DFT results

- CsKAg2Te2 (P-3m1): HSE06 mean atomic volume 35.3 Å³ per atom